With PBE+U, we obtain for TlCrOF₃ (#4) a cell volume V of 185.0 Å³, a number of atoms in the cell of 12 and a volume per atom of 15.42 Å³.
Calculations on Zr₃Si₅C₈ (#156) with SevenNet-l3i5 (machine-learned potential) yield a cell volume of 204.8 Å³ and a number of atoms in the cell of 16.